DFT (r2SCAN) predicts that AlCuPt (space group C2/m, monoclinic) has an intensity reflection coefficient at 450 nm of 48 %, an intensity reflection coefficient at 550 nm of 51 %, an intensity reflection coefficient at 633 nm of 65 % and an intensity reflection coefficient at 650 nm of 67 %.
DFT (LDA) predicts that Mg4KPAs2 (space group P4/mmm, tetragonal) (pressurized to 1 GPa) has a m_e* of 0.37 m0.
DFT (r2SCAN) predicts that Co4YCa (space group F-43m, cubic) has a magnetic moment of 0.8 μB/atom.
Experiment gives ScSi (CrB type, Cmcm) a density of 3.36 g/cm³. DFT (r2SCAN) predicts that ScSi (space group Cmcm) has a modulus of rigidity of 74.2 GPa, a Young's modulus E of 180 GPa, a ν of 0.21, a theoretical density of 3.35 g/cm3, a bulk modulus of 104 GPa and a universal anisotropy of 0.26.
DFT (r2SCAN) predicts that CuPdHf (space group I4mm, tetragonal) has an a of 3.379 angstrom, a unit-cell parameter c of 8.359 angstrom, a theoretical density of 12.13 g/cm3 and an average nearest-neighbor distance of 2.763 angstrom.
DFT (r2SCAN) predicts that PtMnTi2 (space group P4/mmm, tetragonal) has an optical absorption per unit volume of a small spherical particle in water between 400 and 700 nm of 8.8 μm²/μm³ and an optical absorption per unit volume of a small spherical particle in water between 700 and 1350 nm of 4.0 μm²/μm³.
DFT (r2SCAN) predicts that the Mössbauer signal from 193Ir nuclei in Al9Ir2Sr (space group P6/mmm, hexagonal) has an Ir IS vs. Ir metal of 0.99 mm/s.
r²SCAN+rVV10 predicts that trigonal Ge2As2Te5(0001) covered by hexagonal Zr5Si3(0001) has a minimum atom–atom distance between film and substrate of 2.79 angstrom and an interfacial dipole of -1.76 eV.